Calculated properties

formula & space group & functional & result \\
\hline
molybdenum diphosphide (MoP₂) & C2/m, no. 12 & PET-MAD-S 1.6 (machine-learned potential) & volume of the conventional unit cell 176.9 Å³; number of formula units Z 4; volume per atom 14.74 Å³ \\
BiSi3 & Im-3m & DFT (r2SCAN) & volume of the unit cell (8 atoms) 166.5 Å³ \\
TiMo₃Ru₄ & P-6m2, no. 187 & hybrid DFT (HSE06) & unit-cell volume 114.5 Å³; number of formula units Z 1 \\
strontium thiogallate (SrGa₂S₄) & Fddd, no. 70 & DFT-PBEsol & unit cell volume (Z = 32) 5134 Å³; volume per atom 22.92 Å³ \\